DFT results

| Formula | Symmetry | System | Method | Calculated bandgap energy [eV] |
|---|---|---|---|---|
| Ni3C | R-3c | - | SCAN | 0.0 |
| Sb4S3Te3 | Cm | - | N12 | 0.2 |
| SrCoNbO5 | C2/c | - | r2SCAN+U | 1.5 |
| TiTaMoAl | P4mm | (110) surface, 4.6 Å film | GAM | 0.0 |